* MgAl2GeN4 in I-42m: DFT (r2SCAN) rms displacement at 298 K (N, c) 0.063 Å, rms displacement at 298 K (N, perpendicular to c) 0.061 Å
* GaCrSnO6 in P42nm: r²SCAN+U rms displacement at 298 K (Ga, c) 0.058 Å, rms displacement at 298 K (Ga, perpendicular to c) 0.074 Å, rms displacement at 298 K (Cr, c) 0.054 Å, rms displacement at 298 K (Cr, perpendicular to c) 0.069 Å, rms displacement at 298 K (Sn, c) 0.054 Å, rms displacement at 298 K (Sn, perpendicular to c) 0.066 Å
* KCu(CO3)F in Pmc21: DFT (r2SCAN) rms displacement at 298 K (F, a) 0.096 Å, rms displacement at 298 K (F, b) 0.159 Å, rms displacement at 298 K (F, c) 0.172 Å
* ErCo(CN)6 in P63/mmc: DFT (r2SCAN) rms displacement at 298 K (Er, c) 0.083 Å, rms displacement at 298 K (Er, perpendicular to c) 0.085 Å, rms displacement at 298 K (Co, c) 0.080 Å, rms displacement at 298 K (Co, perpendicular to c) 0.088 Å, rms displacement at 298 K (C, c) 0.111 Å, rms displacement at 298 K (C, perpendicular to c) 0.126 Å
* Ba7Pd(BO3)6 in R-3: DFT (r2SCAN) rms displacement at 298 K (Ba, c) 0.097 Å, rms displacement at 298 K (Ba, perpendicular to c) 0.100 Å, rms displacement at 298 K (Pd, c) 0.063 Å, rms displacement at 298 K (Pd, perpendicular to c) 0.073 Å, rms displacement at 298 K (B, c) 0.085 Å, rms displacement at 298 K (B, perpendicular to c) 0.091 Å
* Fr2Ti2O5 in C2/m: r²SCAN+U rms displacement at 298 K (Fr, a) 0.115 Å, rms displacement at 298 K (Fr, b) 0.115 Å, rms displacement at 298 K (Fr, c) 0.125 Å, rms displacement at 298 K (Ti, a) 0.066 Å, rms displacement at 298 K (Ti, b) 0.074 Å, rms displacement at 298 K (Ti, c) 0.089 Å
* Cs4CaMg3F12 in R-3m: DFT (r2SCAN) rms displacement at 298 K (F, c) 0.114 Å, rms displacement at 298 K (F, perpendicular to c) 0.118 Å
* MgFeScO4 in Imma: r²SCAN+U rms displacement at 298 K (Mg, a) 0.069 Å, rms displacement at 298 K (Mg, b) 0.075 Å, rms displacement at 298 K (Mg, c) 0.070 Å, rms displacement at 298 K (Fe, a) 0.060 Å, rms displacement at 298 K (Fe, b) 0.063 Å, rms displacement at 298 K (Fe, c) 0.062 Å
* Ag2SiP2 in I-42d: DFT (r2SCAN) rms displacement at 298 K (Ag, c) 0.140 Å, rms displacement at 298 K (Ag, perpendicular to c) 0.147 Å, rms displacement at 298 K (Si, c) 0.083 Å, rms displacement at 298 K (Si, perpendicular to c) 0.081 Å, rms displacement at 298 K (P, c) 0.100 Å, rms displacement at 298 K (P, perpendicular to c) 0.086 Å
* La3NiAlS7 in P63: DFT (r2SCAN) rms displacement at 298 K (La, c) 0.102 Å, rms displacement at 298 K (La, perpendicular to c) 0.089 Å, rms displacement at 298 K (Ni, c) 0.102 Å, rms displacement at 298 K (Ni, perpendicular to c) 0.095 Å, rms displacement at 298 K (Al, c) 0.081 Å, rms displacement at 298 K (Al, perpendicular to c) 0.096 Å
* YScW2N6 in C2/c: DFT (r2SCAN) rms displacement at 298 K (Y, a) 0.069 Å, rms displacement at 298 K (Y, b) 0.070 Å, rms displacement at 298 K (Y, c) 0.064 Å, rms displacement at 298 K (Sc, a) 0.077 Å, rms displacement at 298 K (Sc, b) 0.072 Å, rms displacement at 298 K (Sc, c) 0.072 Å
* K2AuP in Cmcm: r²SCAN+rVV10 rms displacement at 298 K (P, a) 0.158 Å, rms displacement at 298 K (P, b) 0.112 Å, rms displacement at 298 K (P, c) 0.133 Å